Fr3Hg2Cl2F5 (I4/mmm, No. 139) / r2SCAN+rVV10 shifted to the HSE06 gap / photon energy at which the direct absorption coefficient reaches 1 μm⁻¹: 4.12 eV / calculated absorption edge offset above E_g: 1.18 eV / photon energy at which the direct absorption coefficient reaches 10 μm⁻¹: 4.67 eV / α at 589 nm (direct transitions only): 0.00 per μm / theoretical maximum power conversion efficiency of a 0.5 μm thick solar cell from direct absorption: 0.1 %